formula; space group; theory; result
monoclinic F3 O2 Ti2; Cc, monoclinic; r²SCAN+U; "elastic constant C44 107 GPa; elastic constant C55 35.4 GPa; elastic constant C66 36.8 GPa; elastic constant C15 6.0 GPa; elastic constant C25 -16.5 GPa; elastic constant C35 -22.7 GPa"
orthorhombic Al10 Co2 Y1; Cmcm, orthorhombic; DFT (r2SCAN); "elastic constant C44 74.6 GPa; elastic constant C55 83.4 GPa; elastic constant C66 74.4 GPa"